First-principles data

| formula | space group | case | functional | remark | energy of H2's fragments side by side in r2SCAN [eV] |
|---|---|---|---|---|---|
| Rh4Zn2SnGe | P4/mmm | (112) surface | r²SCAN | on (112), next to Rh | -0.83 |